At the r2SCAN+rVV10 level, triclinic C11H7O3Re [P-1] shows a unit cell volume (Z = 2) of 475.2 Å³.